{"compound": "Au3 S3 Sc3 Se1 Te2", "space_group": "Cm, #8", "system": "constrained to the Au₃In₃S₃Te₂Se lattice", "method": "vdW-DF3-opt2", "theoretical band gap [eV]": 0.0}
{"compound": "Nb1 Pd2", "space_group": "I4/mmm, #139", "method": "DFT (r2SCAN)", "theoretical band gap [eV]": 0.0}
{"compound": "Ba1 O8 Pb1 Sc4", "space_group": "F-43m, #216", "method": "GW (G0W0 from r²SCAN)", "theoretical band gap [eV]": 4.1}
{"compound": "MgPdRuGe2", "space_group": "I-4m2", "method": "DFT (r2SCAN)", "theoretical band gap [eV]": 0.0}
{"compound": "Ag1 Hf1 Zr2", "system": "(110) slab, ca. 9 Å thick, outermost zirconium exchanged for niobium", "method": "HISS", "theoretical band gap [eV]": 0.0}
{"compound": "F6 In2 Zr1", "space_group": "P-3m1, #164", "method": "hybrid DFT (HSE06)", "theoretical band gap [eV]": 1.7}
{"compound": "K2Fe5Se5", "space_group": "I4/m", "method": "DFT (r2SCAN)", "theoretical band gap [eV]": 0.2}
{"compound": "monoclinic palladium diselenide", "lab value": "PdSe2 (orthorhombic, Pbca): band gap 0.4 eV (polycrystal, thermal gap, p-type)", "method": "hybrid DFT (HSE06)", "theoretical band gap [eV]": 0.7}